Simulation summary

| Compound | Symmetry | System | Method | Remark | Result | measured |
|---|---|---|---|---|---|---|
| Ba5Mn5O14 | Ama2 | - | r2SCAN+U | - | E_f -2.56 eV/atom | - |
| Cs3RbPd2Te4 | C2 | at 1 GPa | PBEsol | without LO-TO splitting | maximum zone-center phonon frequency (no LO-TO splitting) 207 1/cm | - |
| In3Ti4 | P63/m | - | r²SCAN | - | DOS at EF 0.45 per eV per atom | - |
| CrCl2 | Pnnm | - | r2SCAN+U shifted to the HSE06 gap | - | refractive index along the a axis at 589 nm 1.84; refractive index nb at 589 nm 1.82; refractive index at 589 nm for light polarized along c 1.92 | - |
| AuGe2In3Sr3 | P-62m | - | r²SCAN | metallic, and in good metals electrons carry most of the heat | B/G 1.46; speed of longitudinal sound waves 3.80 km/s; transverse sound velocity 2.28 km/s; average sound velocity 2.52 km/s; Debye temperature (ΘD) 253 K; minimum lattice thermal conductivity κ_min 0.53 W/m·K | - |
| Mg2S2SeZn | Cmc21 | - | r²SCAN | signs depend on the cell's orientation | second-harmonic generation coefficient d33 3.54 pm/V; second-harmonic generation coefficient d32 -2.17 pm/V; second-harmonic generation coefficient d31 -1.82 pm/V | - |
| NaP2S6Sm | P21/c | - | PBE | - | E_f -0.93 eV/atom | - |
| IrLa2O2P2Pd | P-4m2 | - | r²SCAN | - | second-order elastic constant C11 194 GPa; second-order elastic constant C12 58.5 GPa; second-order elastic constant C13 72.8 GPa; second-order elastic constant C33 126 GPa; second-order elastic constant C44 36.7 GPa; second-order elastic constant C66 24.9 GPa | - |
| AgCa3Ga3Ge2 | P-62m | - | r²SCAN | - | atomic volume 21.0 Å³/atom | - |
| Hg3Sr | P63/mmc | - | r²SCAN | - | a-axis plasma energy 5.0 eV; Drude plasma energy ħω_p in the c direction 5.8 eV | - |
| As4Hf2NiPd3Zr | Pm | - | r²SCAN | - | plasma energy ħω_p 1.04 eV; Fermi-surface rms average of vF 2.95 ×10⁵ m/s; product of electrical resistivity ρ and carrier mean free path λ 139 ×10⁻¹⁶ Ω m²; min. plasma freq. 0.87 eV; largest principal plasma frequency 1.19 eV; ρλ product along the best axis 99.6 ×10⁻¹⁶ Ω m² | - |
| Sr2AgIn2 | C2/m | - | r²SCAN | - | volume-normalized absorption cross section of a small nanosphere in water (400–700 nm) 27 μm²/μm³; volume-normalized absorption cross section of a small nanosphere in water (700–1350 nm) 7.0 μm²/μm³ | - |
| B2CDyRh2 | I4/mmm | - | r²SCAN | - | mean imaginary part of the interband dielectric function from 800 to 2500 nm 23 | - |
| Pt3Ir deposited on zirconia | - | - | r2SCAN with HSE06 band edges | a learned potential made the glass; doubtful | p-type Schottky barrier height 2.862 eV | - |
| CsGe3Ni3Si | R-3m | without spin polarization | r2SCAN+rVV10 | - | volumetric mass density 6.11 g/cm^3; cohesive energy per atom 4.32 eV/atom; DOS(EF) 0.386 per eV per atom | - |
| GeSmTi | P4/nmm | - | r²SCAN | - | average Bader volume of Sm 21.9 Å^3; average Bader volume of Ti 14.2 Å^3; average Bader volume of Ge 29.9 Å^3 | - |
| AgCd2GaO4 | I-42m | electrons | HSE06 with spin–orbit coupling | - | maximum PF/τ at 300 K 1.9 ×10¹⁰ W/(m K² s); maximum PF/τ at 600 K 5.3 ×10¹⁰ W/(m K² s); maximum PF/τ at 900 K 9.4 ×10¹⁰ W/(m K² s) | - |
| Be5N2O2 | P63/mmc | - | r²SCAN | - | optical dielectric constant calculated with r2SCAN 3.63 | - |
| B6Co21Sn2 | Fm-3m | - | r²SCAN | - | mean phonon frequency ⟨ω⟩ for Co atoms 210 1/cm; mean phonon frequency ⟨ω⟩ for Sn atoms 151 1/cm; mean phonon frequency ⟨ω⟩ for B atoms 481 1/cm | - |
| AgBiIn | F-43m | - | PET-OMAD-S (machine-learned potential) | without LO-TO splitting | maximum zone-center phonon frequency (no LO-TO splitting) 109 1/cm | - |
| A15 PdV3 | - | uniaxially strained by +1% along [111] | mBEEF | - | calculated bandgap 0.00 eV | unstrained PdV3 (A15, Pm-3n): band gap 0 eV (a metal, no gap) |
| Al2GaLu2N5 | R-3m | uniaxially strained by -2.4% along [1-100] | r²SCAN | - | calculated bandgap 1.39 eV | - |
| CaMg3N4Si | I41/a | Vac_Mg, Wyckoff site 16f, x = 0.02, y = 0.09, z = 0.06, optimal growth conditions for forming this defect | r2SCAN with HSE06 band edges | - | defect formation energy with EF halfway between the VBM and CBM 2.69 eV | - |
| Ba2CaB6O12 | R-3c | - | r²SCAN | - | nearest-neighbour bond length d(B–O) 1.32 Å; nearest-neighbour bond length d(Ca–O) 2.37 Å; nearest-neighbour bond length d(Ba–O) 2.78 Å | - |
| GeO4Sr2 | Fddd | at T = 300 K | r²SCAN | - | 50% quantile of the κL-weighted phonon frequency distribution for a 100 nm grain size 66 1/cm; 90% quantile of the κL-weighted phonon frequency distribution for a 100 nm grain size 148 1/cm | - |
| C14H12F2MnO6 | P21/c | - | r2SCAN+rVV10 | - | second-order elastic constant C44 9.5 GPa; second-order elastic constant C55 13.4 GPa; second-order elastic constant C66 3.1 GPa; second-order elastic constant C15 12.6 GPa; second-order elastic constant C25 2.9 GPa; second-order elastic constant C35 5.6 GPa | - |
| C15H15N3OS | P-1 | - | r2SCAN+rVV10 | - | energy above the ground-state hull 207 meV/atom; cohesive energy per atom 4.95 eV/atom; volumetric mass density 1.44 g/cm^3 | - |
| monoclinic GdNbO4 | - | - | r2SCAN+rVV10 | - | volumetric mass density 6.93 g/cm^3; signed distance to the hull of all other phases (positive above) -117 meV/atom; cohesive energy per atom 7.21 eV/atom | - |
| F9Fr3Hg2Pb | P-3m1 | - | r²SCAN | - | hole eff. mass (ab plane) 0.81 mₑ; c-axis hole mass mh,c 0.85 mₑ | - |
| YAP (AlO3Y) | - | under uniaxial strain of +2.4% in the [100] direction, other dimensions fixed | r²SCAN | - | calculated minimum direct band gap 6.259 eV | - |
| ordered Mg0.8Zn0.2In | P4/mmm | (101) facet, 6.3-Å-thick slab | PBEsol | - | surface energy σ 0.61 J m⁻² | - |
| AuFe4Ta | F-43m | In_Au, sublattice concentration 1/4 | MN15-L | - | near-Fermi-level density of states (DOS, window half-width ≈ 0.4 eV) 0.653 states/eV per atom; spin polarization near the Fermi level -41.11 %; M_tot per cell 36.55 Bohr magnetons; maximum local spin moment 2.804 Bohr magnetons | - |